Computed values

| Formula | Space group | Theory | R2SCAN gap without the coupling [eV] |
|---|---|---|---|
| monoclinic Ta2Ir2SnSi | No. 6 | r2SCAN | 1.04 |